First-principles data

With DFT-r2SCAN, we obtain for Fe₂MnSi [P4/mmm] a shear modulus of 91.3 GPa, a Young's modulus of 236 GPa, a Poisson ratio of 0.29, a density of 6.94 g/cm³, a hydrostatic bulk modulus of 191 GPa and a universal anisotropy index of 1.7. Calculations on Ca₂B₈O₁₃(OH)₂ [P1̄] with DFT-r2SCAN yield a bulk modulus of 62 GPa. With DFT-r2SCAN, we obtain for V₃MnAl₂ [P4mm] a mean Bader basin volume (V) of 13.5 Å³, a mean Bader basin volume (Mn) of 16.2 Å³ and a mean Bader basin volume (Al) of 14.4 Å³. With DFT-r2SCAN, we obtain for PbS₂ [Pa3̄] an energy of formation of -0.41 eV per atom.